Computed values

Formula  Space group  Method  Computed smallest direct gap [eV]
barium strontium zinc hydride (Ba3SrZn3H14)  P31m, #157  HSE06  2.808